First-principles data

formula & symmetry & theory & remark & result \\
\hline
CuNdTe$_2$ & P2$_1$/c & r²SCAN & 4f moments left out & magnetic moment per formula unit 0.00 μB \\
PdCu$_2$O$_2$ & P2/m & r²SCAN+U & - & net moment per formula unit 0.00 μB \\